According to r²SCAN, AuCuCa4N2 (space group Amm2, No. 38) has a B0 of 60 GPa.
According to PET-OMat-S (machine-learned potential), Nb2CrMn (space group Fm-3m) has a B0 of 201 GPa.
At the r²SCAN+rVV10 level, CuPN2 (space group I-42d, No. 122) shows a B0 of 227 GPa.
At the r²SCAN level, AlAu2Pd2 (space group I4/mmm, No. 139) shows a B0 of 163 GPa.